Computed values

At the PET-MAD-S 1.6 (machine-learned potential) level, Mg₂Sc₂Pt₃ (space group R3̄m) shows a conventional cell volume (hexagonal axes) of 390.0 Å³ and a number of atoms in the cell of 21.
At the optB88-vdW level, Hf₂TaZrS₈ (space group P3m1) shows a conventional cell volume of 261.7 Å³ and a number of formula units Z of 1.
According to PBEsol, UPdBi₂ (space group P4/nmm) has a conventional cell volume of 190.9 Å³ and a number of atoms in the cell of 8.
According to r2SCAN, UNi₄Al (space group F4̄3m) has a conventional cell volume (24 atoms) of 321.1 Å³.
According to EAM (force field), silver has a conventional cell volume of 68.40 Å³ and a number of atoms in the cell of 4.
According to OFR2, LaYGaAl (space group F4̄3m) has a conventional cell volume (16 atoms) of 389.4 Å³.
According to r2SCAN-L, TiFePd₂ (space group I4/mmm) has a conventional cell volume (Z = 2) of 116.0 Å³.
According to r2SCAN, PdAuSn4 (space group P4/mmm) has a conventional cell volume of 143.6 Å³ and a number of formula units Z of 1.
At the r2SCAN+rVV10 level, fluorite-type LuH2 (space group Fm-3m) shows a conventional cell volume of 123.2 Å³ and a number of formula units Z of 4.
At the r2SCAN level, NaFeUN₃ (space group P2₁/m) shows a conventional cell volume (12 atoms) of 199.6 Å³ and a volume per atom of 16.63 Å³.
According to SevenNet-0 (machine-learned potential), HfPdZn2 (space group F-43m) has a conventional cell volume (16 atoms) of 261.6 Å³.
According to r2SCAN, Sn₄SbTe₂ (space group R3m) has a conventional cell volume (hexagonal axes) of 2065 Å³, a number of formula units Z of 9 and a volume per atom of 32.78 Å³.
According to PET-MAD-S 1.6 (machine-learned potential), Li₂KICl₂ (space group I4̄2m) has a conventional cell volume of 638.3 Å³ and a number of formula units Z of 4.
At the r2SCAN level, Y3RhPt2Zn2Sn (space group Amm2) shows a conventional cell volume (Z = 2) of 361.1 Å³.
According to HSE06, lithium nickel oxide (space group C2/c) has a conventional cell volume (Z = 4) of 132.2 Å³ and a volume per atom of 8.260 Å³.
According to optB86b-vdW, PtAg3 (space group Pm-3m) has a conventional cell volume (4 atoms) of 66.18 Å³.
According to PBE, BaNi₅As₃ (space group Cmcm) has a conventional cell volume (Z = 4) of 567.0 Å³.
At the HSEsol level, 1T-titanium disulfide shows a conventional cell volume of 57.54 Å³ and a number of formula units Z of 1.
According to r2SCAN, LaAg₂GeSi (space group I4mm) has a conventional cell volume (Z = 2) of 203.3 Å³.
At the PBEsol level, NbWO₄ (space group Cmmm) shows a conventional cell volume of 136.0 Å³ and a number of formula units Z of 2.
According to PET-OMat-S (machine-learned potential), PbZnSSe (space group Pmm2) has a conventional cell volume (4 atoms) of 116.7 Å³.
According to r2SCAN, LiMnCrF₆ (space group P312) has a conventional cell volume (Z = 1) of 99.63 Å³.
According to r2SCAN+rVV10, ordered Mg₀.₅Cd₀.₅Te (space group Pmc2₁) has a conventional cell volume (8 atoms) of 272.1 Å³.
At the rev-vdW-DF2 level, InGaSb2 (space group P3m1) shows a conventional cell volume of 130.3 Å³ and a number of atoms in the cell of 4.
At the PET-OMat-S (machine-learned potential) level, rock-salt lithium chloride shows a conventional cell volume (Z = 4) of 136.0 Å³.
According to PBEsol, Li2MgSnSe4 (space group Pc) has a conventional cell volume of 409.9 Å³ and a number of atoms in the cell of 16.
At the PET-OMat-S (machine-learned potential) level, Ni₃In₂Se₂ (space group R3̄m) shows a conventional cell volume (hexagonal axes, 21 atoms) of 367.5 Å³ and a volume per atom of 17.50 Å³.
At the LDA level, Mg₂CdZn₂S₅ (space group I4̄m2) shows a conventional cell volume (20 atoms) of 425.6 Å³ and a volume per atom of 21.28 Å³.
At the PET-OMat-S (machine-learned potential) level, SrFeNO₂ (space group P4/mmm) shows a conventional cell volume (5 atoms) of 61.25 Å³ and a volume per atom of 12.25 Å³.
According to LDA, In₂Al₂N₃As (space group Cm) has a conventional cell volume (Z = 2) of 243.6 Å³.
At the BLYP level, CuPtAgAl (space group F-43m) shows a conventional cell volume (16 atoms) of 252.9 Å³.
According to PET-OMat-S (machine-learned potential), HfZrN₂ (space group R3m) has a conventional cell volume (hexagonal axes) of 180.8 Å³ and a number of formula units Z of 3.